DFT results

formula; symmetry; theory; density of states at the Fermi level [per eV per atom]
NbWCr4; F-43m; r²SCAN; 1.19
VRh5; Cmmm; r²SCAN; 0.71
Sr2Ag4Ga3Al; P-4m2; r²SCAN; 0.44
ZrTaMn4; R3m; r²SCAN; 0.63
CuBSe2; C2/m; r²SCAN; 0.16
Mg3Rh; P6_3/mmc; r²SCAN; 0.37
FeRu2Al3; P4/mmm; r²SCAN; 0.32
Ag2Au3In; Cmmm; r²SCAN; 0.30